Simulation summary

1. C19H11Cl2N3O2S in P-1: r2SCAN+rVV10 Bader volume averaged over C sites 9.7 Å3, Bader volume averaged over H sites 5.8 Å3, Bader volume averaged over O sites 18.2 Å3, Bader volume averaged over N sites 13.0 Å3, Bader volume averaged over S sites 25.4 Å3, Bader volume averaged over Cl sites 30.3 Å3
2. Rh2Pt4Cu3 in C2/m: DFT (r2SCAN) Bader volume averaged over Rh sites 14.3 Å3, Bader volume averaged over Pt sites 16.1 Å3, Bader volume averaged over Cu sites 10.4 Å3
3. Cs2TiTe2Se in P-1: r2SCAN+rVV10 Bader volume averaged over Cs sites 41.4 Å3, Bader volume averaged over Ti sites 12.1 Å3, Bader volume averaged over Te sites 58.9 Å3, Bader volume averaged over Se sites 43.0 Å3
4. La2Mg4PdPt in Amm2: DFT (r2SCAN) Bader volume averaged over La sites 26.5 Å3, Bader volume averaged over Mg sites 12.7 Å3, Bader volume averaged over Pd sites 41.6 Å3, Bader volume averaged over Pt sites 43.6 Å3